Computed values

intermetallic TaV5Pd4 [Cmmm] | r²SCAN | cell volume V: 288.5 Å³ | number of atoms in the cell: 20